Calculated properties

1. L12 TiAl3 [Pm-3m], uniaxial [110] strain of +0.5%: HSE12s lowest Γ-point phonon frequency excluding acoustic modes (imaginary reported as negative) 269.5 1/cm
2. Ca2Cu4Zn3Al [P-4m2]: r²SCAN Fermi-level density of states 0.50 per eV per atom
3. CsLi2TeI [I4mm]: r2SCAN0 computed band gap 4.50 eV
4. BaMnCl6 [C2/c]: r2SCAN+U+rVV10 electron effective mass for density of states calculations 1.1 m₀, effective density of states at the conduction band edge at 300 K 2.8e+19 cm^-3, ΔE to next CB (same spin) 0.15 eV, opposite-spin CB edge relative to the overall CB minimum 1.93 eV, effective mass (holes) 6.3 m₀, hole DOS effective mass 9.6 m₀